Simulation summary

Task: estimate the rVV10 result for PtSSe [C2/m].
Answer: volume of the unit cell 495.5 Å³ and number of atoms in the cell 24

Q: What does r2SCAN give for Cs2SeBr6 [No. 225]?
A: The unit-cell volume is 1286 Å³ and the number of atoms in the cell is 36.

Task: estimate the PET-MAD-S 1.6 (machine-learned potential) result for Tl3Ag3Te5Se [No. 8].
Answer: unit-cell volume 661.3 Å³ and number of formula units Z 2

Q: What does GAM give for OsBaAsO6 [No. 149] (remark: not the ground state)?
A: The volume of the conventional unit cell is 133.7 Å³ and the number of formula units Z is 1.

Q: What does r2SCAN give for Pb2ZrCaO6 [No. 216]?
A: The volume of the unit cell is 582.0 Å³ and the number of atoms in the cell is 40.

Task: estimate the r2SCAN result for Al2GaGe [No. 160].
Answer: unit-cell volume (hexagonal axes) 226.2 Å³ and number of formula units Z 3

Q: What does r2SCAN give for langasite-type TaGa3Sr3Si2O14?
A: The unit-cell volume (Z = 1) is 303.4 Å³.

Task: estimate the PBEsol result for PbNbSr2O6 [No. 123].
Answer: volume of the unit cell 146.3 Å³ and number of atoms in the cell 10

Task: estimate the WC result for NiFe2 [No. 164].
Answer: unit cell volume (Z = 1) 33.20 Å³

Q: What does HSE06 give for Be2CaSb2 [No. 12]?
A: The volume of the unit cell is 219.6 Å³ and the number of formula units Z is 2.

Task: estimate the r2SCAN result for NbFrF6 [No. 132].
Answer: cell volume V (Z = 2) 350.1 Å³ and volume per atom 21.88 Å³

Task: estimate the r2SCAN result for ZnLi2F4 [No. 12].
Answer: unit cell volume 158.9 Å³ and number of atoms in the cell 14